Sr3CaNi4C4 (space group I-42m, no. 121) by HSE06 → cell volume 415.0 Å³, number of formula units Z 2, volume per atom 17.29 Å³
copper molybdate (space group P2_1, no. 4) by r2SCAN+U → cell volume 139.6 Å³, number of formula units Z 2
MoSSe (space group P-3m1, no. 164) by GFN1-xTB (tight binding) (remark: doubtful: it relaxed to a cell whose proportions differ from the given one's by over 8%) → cell volume 114.8 Å³, number of formula units Z 2, volume per atom 19.13 Å³
MgCdHg4Zn2Te8 (space group Cm) by r²SCAN → cell volume (32 atoms) 1073 Å³
K2Mg3H8 (space group C2/m, no. 12) by r²SCAN → cell volume 376.2 Å³, number of formula units Z 2
Rb2Ba2AsSb (space group P4mm) by GGA-PBEsol → cell volume 273.0 Å³, number of atoms in the cell 6, volume per atom 45.50 Å³
Cs4SrSn3Se9 (space group R3, no. 146) by r2SCAN+rVV10 → cell volume (hexagonal axes) 1784 Å³, number of atoms in the cell 51, volume per atom 34.99 Å³
GaAg3 (space group P6_3/mmc, no. 194) by GGA-PBEsol → cell volume (Z = 2) 130.8 Å³
RbKInF5 (space group Pmmm) by r2SCAN+D3(BJ)-ATM → cell volume (Z = 1) 158.5 Å³
A15 Zr3Au (space group Pm-3n, no. 223) by MS2 → cell volume 164.5 Å³, number of atoms in the cell 8, volume per atom 20.56 Å³
NaNCO (space group R3m, no. 160) by GGA-PBEsol → cell volume (hexagonal axes, 12 atoms) 170.2 Å³
Al2BiAs (space group I-42d, no. 122) by r2SCAN+rVV10 → cell volume (Z = 4) 429.4 Å³
CoWCl5 (space group Cmme, no. 67) by r2SCAN+U+rVV10 → cell volume (28 atoms) 728.8 Å³, volume per atom 26.03 Å³
MnAl2Si (space group P4_2/mnm, no. 136) by r²SCAN → cell volume 241.8 Å³, number of formula units Z 4
BaPtZn (space group P-6m2, no. 187) by BLYP → cell volume 84.62 Å³, number of formula units Z 1
TaWS2Se2 (space group P3m1, no. 156) by rVV10 → cell volume 124.3 Å³, number of formula units Z 1, volume per atom 20.72 Å³
TiNb2Si2C5 (space group R3m, no. 160) by PET-OMat-S (machine-learned potential) → cell volume (hexagonal axes) 380.1 Å³, number of formula units Z 3
Ti2Mg (space group C2/m, no. 12) by HSE06 → cell volume (Z = 2) 112.6 Å³
VCoGe (space group P-43m) by GGA-PBEsol → cell volume (12 atoms) 167.4 Å³
ThAuH (space group Cmcm, no. 63) by r²SCAN → cell volume (Z = 4) 215.8 Å³
barium magnesium fluoride (space group Cmc2_1, no. 36) by GGA-PBEsol → cell volume (Z = 4) 347.0 Å³
W3Mo2 (space group Fmmm) by PET-OMAD-S (machine-learned potential) → cell volume 311.3 Å³, number of formula units Z 4
Na2BaNb2O7 (space group I4/mmm, no. 139) by LDA → cell volume (Z = 2) 312.0 Å³, volume per atom 13.00 Å³
CdZn2Sb3 (space group Pbca, no. 61) by r²SCAN → cell volume (48 atoms) 1248 Å³
NiCuAl (space group Pmmm, no. 47) by MACE-MPA-0 (machine-learned potential) → cell volume (9 atoms) 133.1 Å³
Y3SeS2 (space group P-3m1) by r²SCAN → cell volume (Z = 1) 132.1 Å³, volume per atom 22.01 Å³
SrAgZnSi2 (space group I-4m2, no. 119) by GGA-PBEsol → cell volume (10 atoms) 189.5 Å³, volume per atom 18.95 Å³
C6H3I2NSe3 (space group P-1, no. 2) by rVV10 → cell volume (30 atoms) 539.1 Å³, volume per atom 17.97 Å³
tetragonal PbTiO3 (space group P4mm) by HSE06 → cell volume (5 atoms) 67.95 Å³, volume per atom 13.59 Å³
SrPtCuAl5 (space group Imm2, no. 44) by GGA-PBEsol → cell volume (Z = 2) 290.8 Å³
CaSrNF (space group R3m, no. 160) by GGA-PBEsol → cell volume (hexagonal axes, 12 atoms) 208.0 Å³
Ba5Pd6Ge6 (space group Im-3m, no. 229) by r²SCAN → cell volume 824.8 Å³, number of formula units Z 2